DFT results

Formula  Symmetry  Theory  Result
BaMg2(PO4)2  P-3  r2SCAN meta-GGA  shortest P–O distance 1.51 Å; shortest Mg–O distance 1.89 Å; shortest Ba–O distance 2.78 Å
YScRuSi2  I-4m2  r2SCAN meta-GGA  Si–Si nearest-neighbor distance 2.35 Å; shortest Ru–Si distance 2.59 Å; shortest Sc–Si distance 2.59 Å; shortest Y–Si distance 3.06 Å
C12H11Cl3N3Ru  P-1  r²SCAN+rVV10  shortest C–H distance 1.08 Å; shortest C–N distance 1.15 Å; shortest Ru–N distance 2.01 Å; shortest Ru–Cl distance 2.32 Å
Cs₆V₃Br₁₄  P3, #143  r²SCAN+U+rVV10  shortest V–Br distance 2.38 Å; shortest Cs–Br distance 3.42 Å
Zr₂Ni₃Al₅  Cmc2₁, #36  r2SCAN meta-GGA  shortest Ni–Al distance 2.39 Å; shortest Zr–Ni distance 2.59 Å
SrCo₂Sb₂  I4/mmm, #139  r2SCAN meta-GGA  shortest Co–Sb distance 2.50 Å; shortest Sr–Sb distance 3.47 Å
ZnV₃O₇  Pnma, #62  r²SCAN+U  shortest V–O distance 1.63 Å; shortest Zn–O distance 1.99 Å
Y2Cr4Zn3C3  C2/c  r2SCAN meta-GGA  shortest Cr–C distance 1.99 Å; shortest Y–C distance 2.41 Å; Zn–Zn nearest-neighbor distance 2.67 Å
C₁₆H₁₀Br₂F₄N₆O₂  P-1, #2  r²SCAN+rVV10  shortest C–Br distance 1.88 Å
YbAuBi  P6₃mc, #186  r²SCAN+rVV10  shortest Au–Bi distance 2.88 Å; shortest Yb–Au distance 3.04 Å
Cr₂MnGeN  Pmm2, #25  r2SCAN meta-GGA  shortest Mn–N distance 1.98 Å; shortest Cr–N distance 2.00 Å; shortest Cr–Ge distance 2.67 Å
Ca₄IrAu  C2/c, #15  r2SCAN meta-GGA  shortest Ca–Ir distance 2.88 Å; shortest Ca–Au distance 3.04 Å
RaN  C2/m, #12  r²SCAN+rVV10  N–N nearest-neighbor distance 1.23 Å; shortest Ra–N distance 2.72 Å
V2GeC  R3m  r2SCAN meta-GGA  shortest V–C distance 2.03 Å; shortest V–Ge distance 2.60 Å
C5H6O7U  P21  r²SCAN+rVV10  shortest H–O distance 0.99 Å; shortest H–C distance 1.09 Å; shortest C–O distance 1.25 Å; shortest U–O distance 1.77 Å
CaMg2Se3  Immm  r2SCAN meta-GGA  shortest Mg–Se distance 2.70 Å; shortest Ca–Se distance 2.85 Å
BaCa₅  Cm, #8  r2SCAN meta-GGA  Ca–Ca nearest-neighbor distance 3.86 Å; shortest Ba–Ca distance 4.01 Å
Ag₂CrO₅  C2/c, #15  r2SCAN meta-GGA  shortest Cr–O distance 1.64 Å; shortest Ag–O distance 2.08 Å
Mg₂ZnIn₈  P4/mmm, #123  r2SCAN meta-GGA  shortest Zn–In distance 2.88 Å; shortest Mg–In distance 3.20 Å; In–In nearest-neighbor distance 3.21 Å
Ni₅Pt₇  Cmmm, #65  r2SCAN meta-GGA  shortest Ni–Pt distance 2.51 Å; Ni–Ni nearest-neighbor distance 2.64 Å
BiSbTe₂S  R3m, #160  r²SCAN+rVV10  shortest Sb–S distance 2.94 Å; shortest Sb–Te distance 2.97 Å; shortest Bi–S distance 2.99 Å; shortest Bi–Te distance 3.02 Å
Dy2Au2In  P4/mbm  r2SCAN meta-GGA  Au–Au nearest-neighbor distance 2.88 Å; shortest Dy–Au distance 2.92 Å; shortest Au–In distance 3.11 Å
KAgPuS₃  Cmcm, #63  r²SCAN+rVV10  shortest Ag–S distance 2.46 Å; shortest Pu–S distance 2.72 Å; shortest K–S distance 3.17 Å
KTiCl₄  C2/c, #15  r²SCAN+U+rVV10  shortest Ti–Cl distance 2.35 Å; shortest K–Cl distance 3.04 Å